Computed values

According to PBEsol+DMFT, Ru2CoSn (F-43m) (on the lattice of Fe2CoSn) has an electronic heat capacity coefficient γ of 61.68 mJ/(mol K²). According to DFT (r2SCAN), LaMg4Ag2 (P42/mnm) has an energy above hull of 0.0 meV/atom, a cohesive energy of 2.57 eV/atom, a states at Fermi level of 0.48 per eV per atom, an unenhanced Sommerfeld coefficient of 7.91 mJ/(mol K²) and a density of 4.66 g/cm³. According to PBEsol+DMFT, NbVIr2 (P4/mmm) has an electronic heat capacity coefficient γ of 11.724 mJ/(mol K²). According to DFT (r2SCAN), BaGeOF4 (Pbcm) has an isochoric heat capacity (50 K) of 30.1 J/(mol K), an isochoric heat capacity (100 K) of 67.9 J/(mol K), an isochoric heat capacity (200 K) of 117.6 J/(mol K), an isochoric heat capacity (298 K) of 141.4 J/(mol K), an isochoric heat capacity (600 K) of 164.5 J/(mol K) and an isochoric heat capacity (1000 K) of 170.8 J/(mol K). At the r2SCAN+U level, BiMn3(BO3)4 (C2) shows a vibrational entropy (50 K) of 18 J/(mol K), a vibrational entropy (100 K) of 72 J/(mol K), a vibrational entropy (200 K) of 198 J/(mol K), a vibrational entropy (298 K) of 310 J/(mol K), a vibrational entropy (600 K) of 572 J/(mol K) and a vibrational entropy (1000 K) of 802 J/(mol K). According to DFT (r2SCAN), Ba2GaAl2 (C2/m) has an energy above hull of 80 meV/atom, a cohesive energy of 3.14 eV/atom, a states at Fermi level of 0.60 per eV per atom, an unenhanced Sommerfeld coefficient of 7.05 mJ/(mol K²) and a density of 4.05 g/cm³. At the DFT (r2SCAN) level, YSc2Mg2 (Cmcm) shows an energy above hull of 34 meV/atom, a cohesive energy of 3.15 eV/atom, a states at Fermi level of 0.98 per eV per atom, an unenhanced Sommerfeld coefficient of 11.60 mJ/(mol K²) and a density of 2.97 g/cm³. According to PBEsol+DMFT, LaAgNiZn (R3m) (lattice fixed to that of LaRhNiZn) has an electronic heat capacity coefficient γ of 6.748 mJ/(mol K²).